DFT results

crystal & space group & functional & result & measured \\
\hline
Ne & Fm$\bar{3}$m & r2SCAN+rVV10 & energy above the convex hull 0.0 meV atom⁻¹; cohesive energy (E$_{coh}$) 0.070 eV atom⁻¹; mass density 2.06 g/cc & Ne (solid, Fm-3m): cohesive energy = 0.45 kcal/mol (0 K), density = 1.51 g/cm³ (solid) \\
lanthanum tantalum oxide (LaTaO$_4$) & Cmc2$_1$ & r2SCAN meta-GGA & energy above the convex hull 0.0 meV atom⁻¹; cohesive energy (E$_{coh}$) 7.39 eV atom⁻¹; mass density 7.76 g/cc; spin-orbit-corrected formation energy per atom -3.515 eV atom⁻¹ & - \\